{"formula": "tetragonal NiSi3P4(102) on a monoclinic ZrS3(001) substrate", "xc": "r2SCAN+rVV10", "work of separation W_sep [J/m2]": 0.17, "minimum interfacial distance [angstrom]": 2.29, "potential step due to the interface dipole [eV]": 0.08}
{"formula": "Ba3RhC4", "sg": "C2/m", "xc": "r²SCAN", "R(450 nm) [%]": 31, "R(550 nm) [%]": 35, "R(633 nm) [%]": 35, "R(650 nm) [%]": 34}
{"formula": "TiCu2MgTe4", "sg": "I-42m, no. 121", "xc": "GGA-PBEsol", "K0 [GPa]": 53}
{"formula": "NbRhZn", "sg": "P-62m", "xc": "r²SCAN", "remark": "metallic, and in good metals electrons carry most of the heat", "K/G": 3.24, "speed of sound (longitudinal) [km s⁻¹]": 5.38, "transverse sound velocity [km s⁻¹]": 2.52, "vm [km s⁻¹]": 2.83, "T_Debye [K]": 342, "minimum lattice thermal conductivity [W m⁻¹ K⁻¹]": 0.95}